First-principles data

Task: estimate the PET-MAD-S 1.6 (machine-learned potential) result for chalcopyrite ZnSnN₂.
Answer: conventional cell volume 215.5 Å³ and number of atoms in the cell 16

Task: estimate the r2SCAN+D3(BJ) result for OsOI2 (Immm).
Answer: cell volume 197.6 Å³ and number of formula units Z 2

Q: What does r2SCAN meta-GGA give for CdMnTe2 (Cm)?
A: The unit cell volume is 267.4 Å³ and the number of atoms in the cell is 8.

Q: What does SCAN give for Mg₂TiO₄ (C2/m)?
A: The unit cell volume (14 atoms) is 161.2 Å³.